[r2SCAN meta-GGA] SrAlCmO4 [I4mm]: energy above hull = 3 meV/atom, cohesive energy = 6.29 eV/atom, density = 8.25 g/cm³, net moment = 0.00 μB per formula unit, formation energy with spin-orbit coupling = -3.349 eV/atom
[r2SCAN+rVV10] H2ICl2 [C2/c, No. 15]: unscreened plasma energy of free electrons = 2.21 eV, least unscreened plasma energy over polarisations = 0.02 eV, lowest plasmon = 1.94 eV, width of clear window above plasmon = 0.49 eV, sunlight absorbed by an opaque piece = 77 %, daylight through a 10 nm film = 97 %